DFT results

With DFT (PBEsol), we obtain for AlInBSb₃ [No. 44] a unit cell volume (Z = 2) of 320.3 Å³.

With PBE0, we obtain for W₂InNaO₈ [No. 13] a unit cell volume (24 atoms) of 297.8 Å³ and a volume per atom of 12.41 Å³.

Calculations on Li₈Pt [No. 139] with PET-OMAD-S (machine-learned potential) yield a unit cell volume of 300.3 Å³ and a number of atoms in the cell of 18.

Calculations on Ag2CdGeTe2Se2 [C2] with r2SCAN+rVV10 yield a unit cell volume of 457.6 Å³ and a number of formula units Z of 2.

With PET-MAD-S 1.6 (machine-learned potential), we obtain for TiHf₂N₂ [No. 166] a unit cell volume (hexagonal axes) of 193.5 Å³ and a number of formula units Z of 3.

With DFT (PBEsol), we obtain for GaAl3O6 [R-3] a unit cell volume (hexagonal axes) of 280.1 Å³ and a number of atoms in the cell of 30.

With MACE-MPA-0 (machine-learned potential), we obtain for HfTiO4 [Pm] a unit cell volume (6 atoms) of 63.03 Å³.

With SevenNet-0 (machine-learned potential), we obtain for Zr₃O [No. 167] a unit cell volume (hexagonal axes) of 439.1 Å³ and a number of atoms in the cell of 24.

With HSEsol+SOC, we obtain for PtRuMoTi [No. 40] a unit cell volume of 233.1 Å³, a number of formula units Z of 4 and a volume per atom of 14.57 Å³.

Calculations on zinc-blende GaN [No. 216] with vdW-DF-cx yield a unit cell volume of 91.43 Å³, a number of formula units Z of 4 and a volume per atom of 11.43 Å³.

With r2SCAN meta-GGA, we obtain for RhAcO₃ [No. 62] a unit cell volume (Z = 4) of 262.4 Å³ and a volume per atom of 13.12 Å³.

Calculations on AlIn₂AsSb₂ [No. 22] with DFT (PBEsol) yield a unit cell volume of 575.6 Å³ and a number of formula units Z of 4.

Calculations on VCrP₂ [No. 44] with DFT (PBE) yield a unit cell volume (Z = 2) of 102.2 Å³.

With r2SCAN+rVV10, we obtain for C₁₈H₁₀Cl₈CuF₄N₂S₂ [No. 2] a unit cell volume of 624.6 Å³ and a number of atoms in the cell of 45.

Calculations on FeSi-type RuSi with r2SCAN meta-GGA yield a unit cell volume (Z = 4) of 104.1 Å³.

With DFT (PBEsol), we obtain for Au2In [P63/mmc] a unit cell volume of 111.4 Å³, a number of formula units Z of 2 and a volume per atom of 18.56 Å³.